Computed values

Calculations on the 121Sb Mössbauer spectrum of BiRuSbO6 (P-31c) with DFT (r2SCAN) yield a Sb Mössbauer isomer shift with respect to InSb of 6.56 mm/s, a Sb quadrupole interaction eQV_zz of -2.22 mm/s, an electric field gradient Vzz at Sb of 5.07 ×10²¹ V/m² and an electric field gradient asymmetry η at the antimony nucleus of 0.00.

Calculations on the 121Sb Mössbauer spectrum of Sr4SbI5 (C2/m) with r²SCAN+rVV10 yield a Sb Mössbauer isomer shift with respect to InSb of 1.61 mm/s, a Sb quadrupole interaction eQV_zz of -0.76 mm/s, an electric field gradient Vzz at Sb of 1.73 ×10²¹ V/m² and an electric field gradient asymmetry η at the antimony nucleus of 0.80.

With DFT (r2SCAN), we obtain for the 121Sb Mössbauer spectrum of Hf6RuSb2 (P-62m) a Sb Mössbauer isomer shift with respect to InSb of 2.33 mm/s, a Sb quadrupole interaction eQV_zz of 1.19 mm/s, an electric field gradient Vzz at Sb of -2.72 ×10²¹ V/m² and an electric field gradient asymmetry η at the antimony nucleus of 0.00.

With DFT (r2SCAN), we obtain for the 121Sb Mössbauer spectrum of Pt14AgSb (Cmmm) a Sb Mössbauer isomer shift with respect to InSb of 1.05 mm/s, a Sb quadrupole interaction eQV_zz of -1.80 mm/s, an electric field gradient Vzz at Sb of 4.11 ×10²¹ V/m² and an electric field gradient asymmetry η at the antimony nucleus of 0.25.

Calculations on the Mössbauer signal from 121Sb nuclei in Y6SbTe3Se2 (No. 12) with r²SCAN+rVV10 yield a Sb Mössbauer isomer shift with respect to InSb of 1.76 mm/s and a Sb quadrupole interaction eQV_zz of -0.12 mm/s.

With r²SCAN+rVV10, we obtain for the Mössbauer signal from 121Sb nuclei in Rb2SrInSb2 (No. 72) a Sb Mössbauer isomer shift with respect to InSb of 0.36 mm/s, a Sb quadrupole interaction eQV_zz of 10.07 mm/s, an electric field gradient Vzz at Sb of -23.0 ×10²¹ V/m² and an electric field gradient asymmetry η at the antimony nucleus of 0.95.

With r²SCAN+rVV10, we obtain for the Mössbauer signal from 121Sb nuclei in antimony selenide (No. 43) a Sb Mössbauer isomer shift with respect to InSb of -6.15 mm/s, a Sb quadrupole interaction eQV_zz of 4.52 mm/s, an electric field gradient Vzz at Sb of -10.3 ×10²¹ V/m² and an electric field gradient asymmetry η at the antimony nucleus of 0.11.

With DFT (r2SCAN), we obtain for the 121Sb Mössbauer spectrum of Ca2CoSbO6 (P21/c) a Sb Mössbauer isomer shift with respect to InSb of 7.92 mm/s and an electric field gradient asymmetry η at the antimony nucleus of 0.30.

With r²SCAN+rVV10, we obtain for the Mössbauer signal from 121Sb nuclei in La4Bi2Sb (No. 122) a Sb Mössbauer isomer shift with respect to InSb of 1.26 mm/s, a Sb quadrupole interaction eQV_zz of -3.37 mm/s, an electric field gradient Vzz at Sb of 7.70 ×10²¹ V/m² and an electric field gradient asymmetry η at the antimony nucleus of 0.00.

Calculations on the Mössbauer signal from 121Sb nuclei in Al2SbO6 (No. 136) with DFT (r2SCAN) yield a Sb Mössbauer isomer shift with respect to InSb of 8.47 mm/s, a Sb quadrupole interaction eQV_zz of -1.86 mm/s, an electric field gradient Vzz at Sb of 4.25 ×10²¹ V/m² and an electric field gradient asymmetry η at the antimony nucleus of 0.45.

Calculations on the Mössbauer signal from 121Sb nuclei in La3Zn3SbSi2O14 (No. 150) with DFT (r2SCAN) yield a Sb Mössbauer isomer shift with respect to InSb of 8.06 mm/s, a Sb quadrupole interaction eQV_zz of 0.13 mm/s, an electric field gradient Vzz at Sb of -0.29 ×10²¹ V/m² and an electric field gradient asymmetry η at the antimony nucleus of 0.00.

With r²SCAN+rVV10, we obtain for the Mössbauer signal from 121Sb nuclei in Na2SbAsTe4 (No. 10) a Sb Mössbauer isomer shift with respect to InSb of -7.19 mm/s, a Sb quadrupole interaction eQV_zz of -0.86 mm/s, an electric field gradient Vzz at Sb of 1.95 ×10²¹ V/m² and an electric field gradient asymmetry η at the antimony nucleus of 0.53.

With DFT (r2SCAN), we obtain for the Mössbauer signal from 121Sb nuclei in FePdSbO6 (No. 163) a Sb Mössbauer isomer shift with respect to InSb of 7.25 mm/s, a Sb quadrupole interaction eQV_zz of -2.35 mm/s, an electric field gradient Vzz at Sb of 5.37 ×10²¹ V/m² and an electric field gradient asymmetry η at the antimony nucleus of 0.00.

Calculations on the Mössbauer signal from 121Sb nuclei in Au4Bi3Sb (No. 221) with r²SCAN+rVV10 yield a Sb Mössbauer isomer shift with respect to InSb of -2.27 mm/s and a Sb quadrupole interaction eQV_zz of 0.00 mm/s.

Calculations on the Mössbauer signal from 121Sb nuclei in NaSnSbBr6 (No. 102) with r²SCAN+rVV10 yield a Sb Mössbauer isomer shift with respect to InSb of -9.65 mm/s, a Sb quadrupole interaction eQV_zz of -0.63 mm/s, an electric field gradient Vzz at Sb of 1.44 ×10²¹ V/m² and an electric field gradient asymmetry η at the antimony nucleus of 0.69.

Calculations on the Mössbauer signal from 121Sb nuclei in Cr2Ni9Sb (No. 123) with DFT (r2SCAN) yield a Sb Mössbauer isomer shift with respect to InSb of 3.12 mm/s, a Sb quadrupole interaction eQV_zz of -1.24 mm/s, an electric field gradient Vzz at Sb of 2.84 ×10²¹ V/m² and an electric field gradient asymmetry η at the antimony nucleus of 0.00.

With r²SCAN+rVV10, we obtain for the Mössbauer signal from 121Sb nuclei in InSbF4 (No. 14) a Sb Mössbauer isomer shift with respect to InSb of -6.32 mm/s, a Sb quadrupole interaction eQV_zz of 15.07 mm/s, an electric field gradient Vzz at Sb of -34.4 ×10²¹ V/m² and an electric field gradient asymmetry η at the antimony nucleus of 0.11.

Calculations on the Mössbauer signal from 121Sb nuclei in EuSbO2Br (No. 63) with DFT (r2SCAN) yield a Sb Mössbauer isomer shift with respect to InSb of -3.67 mm/s, a Sb quadrupole interaction eQV_zz of 12.42 mm/s, an electric field gradient Vzz at Sb of -28.3 ×10²¹ V/m² and an electric field gradient asymmetry η at the antimony nucleus of 0.19.

Calculations on the Mössbauer signal from 121Sb nuclei in SnSbAs (No. 156) with r²SCAN+rVV10 yield a Sb Mössbauer isomer shift with respect to InSb of -2.51 mm/s, a Sb quadrupole interaction eQV_zz of -0.27 mm/s, an electric field gradient Vzz at Sb of 0.62 ×10²¹ V/m² and an electric field gradient asymmetry η at the antimony nucleus of 0.00.

With r²SCAN+rVV10, we obtain for the 121Sb Mössbauer spectrum of CaZrSb (P4/nmm) a Sb Mössbauer isomer shift with respect to InSb of 1.98 mm/s, a Sb quadrupole interaction eQV_zz of -0.35 mm/s, an electric field gradient Vzz at Sb of 0.79 ×10²¹ V/m² and an electric field gradient asymmetry η at the antimony nucleus of 0.00.

With DFT (r2SCAN), we obtain for the Mössbauer signal from 121Sb nuclei in Mg2Pd4SnSb (No. 166) a Sb Mössbauer isomer shift with respect to InSb of 1.32 mm/s, a Sb quadrupole interaction eQV_zz of -0.64 mm/s, an electric field gradient Vzz at Sb of 1.47 ×10²¹ V/m² and an electric field gradient asymmetry η at the antimony nucleus of 0.00.

With DFT (r2SCAN), we obtain for the Mössbauer signal from 121Sb nuclei in Ti5RhSb2 (No. 140) a Sb Mössbauer isomer shift with respect to InSb of 2.12 mm/s, a Sb quadrupole interaction eQV_zz of -6.06 mm/s, an electric field gradient Vzz at Sb of 13.8 ×10²¹ V/m² and an electric field gradient asymmetry η at the antimony nucleus of 0.77.

Calculations on the Mössbauer signal from 121Sb nuclei in SbAs3 (No. 166) with r²SCAN+rVV10 yield a Sb Mössbauer isomer shift with respect to InSb of -3.19 mm/s, a Sb quadrupole interaction eQV_zz of 1.75 mm/s, an electric field gradient Vzz at Sb of -3.99 ×10²¹ V/m² and an electric field gradient asymmetry η at the antimony nucleus of 0.00.

With DFT (r2SCAN), we obtain for the 121Sb Mössbauer spectrum of FrSb(AsO4)2 (P-3) a Sb Mössbauer isomer shift with respect to InSb of 8.79 mm/s, a Sb quadrupole interaction eQV_zz of 0.33 mm/s, an electric field gradient Vzz at Sb of -0.76 ×10²¹ V/m² and an electric field gradient asymmetry η at the antimony nucleus of 0.00.